DFT results

## ZnRu4La2Ge3 (P-4m2)
r2SCAN+SOC results
cell volume per atom: 19 Å3/atom

## Zn4NaP3 (R-3m)
r²SCAN results
V_zz(Na): -0.24 ×10²¹ V/m²
asymmetry parameter η of the Na EFG tensor: 0.00
magnitude of the Na quadrupole coupling constant: 0.607 MHz
highest-frequency Na NQR line: 0.304 MHz

## KNaZnCdSbAs (P3m1)
GGA-PBEsol results
strong optical absorption onset E_onset at 10 μm⁻¹: 1.692 eV
reflectance (589 nm): 41.54 %
n(589 nm): 4.178
extinction coefficient k at 589 nm: 1.334
n(193 nm): 1.207
extinction coefficient k at 193 nm: 1.925

## PbTl2K2Cl6 (C2/m)
r2SCAN+rVV10 results
E_hull: 49 meV per atom
cohesive energy (E_coh): 3.23 eV/atom
ρ: 4.15 g/cm^3
SOC-corrected formation energy: -1.572 eV/atom

## Al2Cu2SSe3 (C2)
LDA results
hole effective mass (harmonic mean over directions): 0.415 m₀

## LaAu4Al3 (P4/mmm), on the lattice of LaAu4Ga3
GGA-PBEsol results
second-order elastic constant C44: 22.44 GPa
ν_VRH: 0.384
polycrystalline longitudinal sound velocity: 3.631 km s⁻¹
isotropic aggregate V_S: 1.575 km s⁻¹
Debye temperature derived from elastic moduli: 196.4 K

## Nb3Sb2Te5 (I-43m), valence-band holes
r2SCAN + spin-orbit coupling results
remark: The undoped crystal's own electrons and holes change the coefficient by 10 μV/K or more up to 10¹⁹ per cm³ at 900 K, and the second set's often at heavier doping and lower temperature too. Those values hang on the gap, and on giving electrons and holes the same relaxation time. r2SCAN usually makes a gap too narrow. HSE06 gives these bands a gap of 1.17 eV
thermoelectric power at room temperature and a carrier density of 1e+18 cm⁻³: 648 μV/K
thermoelectric power at room temperature and a carrier density of 1e+19 cm⁻³: 450 μV/K
thermoelectric power at room temperature and a carrier density of 1e+20 cm⁻³: 251 μV/K
thermoelectric power at room temperature and a carrier density of 1e+21 cm⁻³: 79 μV/K

## Ni7CoSi2Ge2 (Pm), Al_Si defect (next to 10 Ni), 1/4 substitution
r2SCAN+rVV10 results
substitution energy E_sub: 0.1 eV

## Ba2PtNi3 (R-3m), -2% uniaxial strain along [0001]
GGA-PBEsol results
DOS within ~0.2 eV of E_F: 0.464 states/eV per atom
E_strain: 2.019 meV per atom
uniaxial tensile stress (negative in compression): -1.904 GPa

## chalcopyrite CuBSe2
HSE results
formation energy per atom: -0.2 eV/atom

## ZrAl3-type Pd3Mn
r²SCAN results
u_rms of Mn along c at 298 K: 0.082 Å
Mn RMS displacement ⊥ c at 298 K: 0.081 Å
u_rms of Pd along c at 298 K: 0.076 Å
Pd RMS displacement ⊥ c at 298 K: 0.075 Å

## NbV4C4 (I4/m)
GFN1-xTB (tight binding) results
second-order elastic constant C44: 79.25 GPa
ν_VRH: 0.273
polycrystalline longitudinal sound velocity: 6.872 km s⁻¹
isotropic aggregate V_S: 3.841 km s⁻¹
Debye temperature derived from elastic moduli: 604.9 K

## Au3Cs6H2Cl (C2/m)
r2SCAN+rVV10 results
occupation n_3p per Cl atom: 5.8
DOS-weighted average of E − E_VBM over occupied Cl 3p states: -2.64 eV

## Os2SmB2 (Fddd)
r²SCAN results
resistivity–mean free path product along the worst axis: 46.7 ×10⁻¹⁶ Ω m²

## BiSb3Te6 (P21/m)
r2SCAN+rVV10 results
E_hull: 38 meV per atom
cohesive energy (E_coh): 2.72 eV/atom
ρ: 6.41 g/cm^3
SOC-corrected formation energy: -0.104 eV/atom

## Au9Pt3La (C2/m)
r²SCAN results
Fermi-level density of states g(E_F) in the presence of SOC: 0.26 per eV per atom